Computed values

With r2SCAN+rVV10, we obtain for Cd6 Cs2 S7 in P4̄2₁m a unit-cell volume (30 atoms) of 805.5 Å³.
With PET-OMat-S (machine-learned potential), we obtain for Ga4SbAs2P in P-42m a conventional cell volume of 196.4 Å³, a number of atoms in the cell of 8 and a volume per atom of 24.55 Å³.
With DFT-r2SCAN, we obtain for Bi1 Cs1 F6 Zn1 in P3̄1c a volume of the conventional unit cell of 375.7 Å³ and a number of formula units Z of 2.
With DFT-r2SCAN, we obtain for SrCu5Al7 in Imm2 a volume of the conventional unit cell (26 atoms) of 393.9 Å³.
With DFT-r2SCAN, we obtain for quartz-type BAsO₄ a unit cell volume (18 atoms) of 186.3 Å³.
Calculations on Al1 La4 Mg1 in P4/mmm with r2SCAN+D4 yield a conventional cell volume (Z = 1) of 188.1 Å³ and a volume per atom of 31.35 Å³.
With DFT-r2SCAN, we obtain for Ge1 Mg2 N4 Sn1 in Pmn2₁ a unit cell volume of 203.8 Å³, a number of formula units Z of 2 and a volume per atom of 12.74 Å³.
With DFT-r2SCAN, we obtain for Co1 N1 Ti1 in P4/nmm a unit-cell volume of 61.20 Å³, a number of formula units Z of 2 and a volume per atom of 10.20 Å³.
With DFT-r2SCAN, we obtain for ZrIrGa in Pnma a cell volume (12 atoms) of 206.9 Å³.
Calculations on Al1 F9 Sc2 in P3̄m1 with DFT-r2SCAN yield a cell volume V (12 atoms) of 175.9 Å³.
With r2SCAN+rVV10, we obtain for U2V2O11 in C2/m a unit cell volume of 378.3 Å³, a number of formula units Z of 2 and a volume per atom of 12.61 Å³.
Calculations on Al1 S6 Si2 Tl1 in P1 with r2SCAN+rVV10 yield a cell volume V (20 atoms) of 448.4 Å³.
Calculations on Co1 Pd7 in Fm3̄m with DFT-PBEsol yield a cell volume V (32 atoms) of 453.7 Å³.
With r2SCAN+rVV10, we obtain for K2Pb2Ge2O7 in P-3 a unit-cell volume of 223.9 Å³ and a number of formula units Z of 1.
Calculations on NaHg2 in Fd-3m with DFT (LDA) yield a unit-cell volume (Z = 8) of 567.9 Å³.
With mBEEF, we obtain for Al1 Ir2 Si1 Sr2 in P4mm a unit cell volume (6 atoms) of 142.0 Å³.